Simulation summary

Cu4Zn5 (I4/mmm), (110) surface, 11.2 Å film / AM05 / E_surf: 1.81 J m⁻²
LaAlH₆(112̄0) surface (R3̄m, #166), 2 H termination above LaAlH₂ / r2SCAN meta-GGA / E_surf: 0.52 J m⁻²
ScMgAl₂(100) surface (P4/mmm, #123) / r2SCAN+rVV10 / E_surf: 1.45 J m⁻²
ZrOTe(001) surface (P4/nmm, #129) / r2SCAN+rVV10 / E_surf: 0.19 J m⁻²
Cu₃TeS₂(021) surface (Imm2, #44) / r2SCAN meta-GGA / E_surf: 0.45 J m⁻²
Sc₂PdAu(110) surface (P4/mmm, #123), 9.4 Å film / MS-PBEl (remark: doubtful: it includes the strain energy of another functional's geometry) / E_surf: 1.24 J m⁻²